Calculated properties

| Compound | Theory | Remark | Result |
|---|---|---|---|
| Hf(0001) (P6_3/mmc)/CaF2(111) (Fm-3m) interface | r²SCAN+rVV10 with HSE06 band edges | this method failed a lab check: a barrier's change between two metals on one substrate | electron barrier 2.01 eV; hole barrier 7.48 eV |
| Bi(0001) deposited on TiO2-terminated BaTiO3(001) | r²SCAN+rVV10 with HSE06 band edges | - | electron barrier 0.367 eV |
| Er(10-10) (P6_3/mmc)/TiO2(112) (I4_1/amd) interface | r²SCAN+rVV10 with HSE06 band edges | this method failed a lab check: a barrier's change between two metals on one substrate; 4f levels left out | electron barrier 0.15 eV; hole barrier 3.45 eV |
| Nb2AlC(0001) (P6_3/mmc)/Cu2ZnGeS4(001) (I-42m) interface | r²SCAN+rVV10 with HSE06 band edges | this method failed a lab check: a barrier's change between two metals on one substrate | electron barrier 0.98 eV; hole barrier 0.68 eV |
| WSi2 contact on Si(110), with Ga segregated at the interface | r²SCAN with HSE06 band edges | this method failed its lab check | electron barrier 0.59 eV; hole barrier 0.53 eV |
| MgCu2 contact on InP(110) | r²SCAN with HSE06 band edges | this method failed its lab check | electron barrier 0.23 eV; hole barrier 1.11 eV |
| V3B2 on GaSb(001) | r²SCAN with HSE06 band edges | this method failed its lab check | electron barrier 0.45 eV; hole barrier 0.08 eV |
| Nb2B3(010) (Cmcm)/CdCl2(0001) (R-3m) interface | r²SCAN+rVV10 with HSE06 band edges | this method failed a lab check: a barrier's change between two metals on one substrate | electron barrier 0.635 eV; hole barrier 4.23 eV |
| Ta2Se(001) (P4/nmm)/ZnTe(110) (F-43m) interface | r²SCAN+rVV10 with HSE06 band edges | this method failed a lab check: a barrier's change between two metals on one substrate | electron barrier 0.562 eV; hole barrier 1.47 eV |
| Pm-3m TiRu(110) on C2/m Al2O3(100) | r²SCAN+rVV10 with HSE06 band edges | this method failed a lab check: a barrier's change between two metals on one substrate | electron barrier 1.95 eV; hole barrier 4.68 eV |
| TiAl(001) (P4/mmm)/HgF2(111) (Fm-3m) interface | r²SCAN+rVV10 with HSE06 band edges | this method failed a lab check: a barrier's change between two metals on one substrate | electron barrier -0.0418 eV; hole barrier 2.53 eV |
| Ho(10-10) (P6_3/mmc)/La2TiO5(010) (Pnma) interface | r²SCAN+rVV10 with HSE06 band edges | this method failed a lab check: a barrier's change between two metals on one substrate; 4f levels left out | electron barrier 0.59 eV; hole barrier 4.51 eV |